HSE06+D3(BJ) predicts that a two-dimensional (2D) nanosheet of monoclinic Nb₂Sn₃S₆Se₄ in Cm (1 layer) has a surface electron affinity χ of 5.32 eV.

DFT-HSE06 predicts that orthorhombic SiSe₂(010) surface (Se-terminated, with Si beneath, from the bulk band edges) has a surface electron affinity χ of 3.61 eV.

r2SCAN+rVV10 gives hexagonal BaPdTe(0001) surface in P6₃/mmc (terminated by a half layer of Ba, with PdTe beneath, from the bulk band edges) (remark: The ionisation energy lies outside the usual range, so it may be wrong) a surface electron affinity χ of 1.28 eV.

DFT-HSE06 predicts that monoclinic CaSb₂F₈(110) surface in C2/m (F-terminated, with F and Sb beneath, from the bulk band edges) has a surface electron affinity χ of 1.94 eV.

DFT-r2SCAN predicts that rhombohedral Cu₃TeS₃Cl(112̄0) surface in R3m (terminated by a half layer of S, with Cu beneath, from the bulk band edges) has a surface electron affinity χ of 4.33 eV.

DFT-HSE06 predicts that monoclinic CuMg(SeO₄)₂(011) surface in P2₁/c (O-terminated, with O beneath, from the bulk band edges) has a surface electron affinity χ of 5.49 eV.

DFT-r2SCAN predicts that tetragonal Sr₃Zr₂O₇(110) surface in I4/mmm (terminated by a half layer of O, with Sr₃Zr₂O₃ beneath, from the bulk band edges) has a surface electron affinity χ of 2.09 eV.

DFT-r2SCAN gives monoclinic K₂CdCl₄(100) surface in C2/m (5.7 Å film) a surface electron affinity χ of 1.72 eV.

DFT-HSE06 gives triclinic C₁₈H₁₀CuN₄O₄(012̄) surface in P1̄ (terminated by H (out of OH₂), with H, C, OH (out of OH₂) and NH beneath, from the bulk band edges) a surface electron affinity χ of 3.52 eV.

DFT-PBEsol predicts that triclinic KHSe₃(001) surface in P1̄ (6.3 Å film) has a surface electron affinity χ of 3.67 eV.

DFT-PBEsol gives rhombohedral In₅N₄P(112̄0) surface in R3m (3.6 Å film) a surface electron affinity χ of 4.17 eV.

DFT (LDA) predicts that a sheet of In2ZrSe3 in P21/m (1 layer) has a surface electron affinity χ of 4.18 eV.

DFT-HSE06 gives cubic SrCaAuBi(331) surface in F4̄3m (terminated by a half layer of Au, with Ca beneath, from the bulk band edges) a surface electron affinity χ of 2.84 eV.

DFT-PBEsol gives the (010) surface of GaAl4P4As in Cm (7.8 Å film) a surface electron affinity χ of 4.41 eV.

DFT-HSE06 gives monoclinic Rb₂U₂O₇(010) surface in P2₁/c (terminated by 2 O, with RbUO beneath, from the bulk band edges) a surface electron affinity χ of 1.59 eV.

HSE12 gives As on the Se site in a sheet of Th₂S₂SeH₂ (1 in 4) an electron affinity χ of 6.75 eV.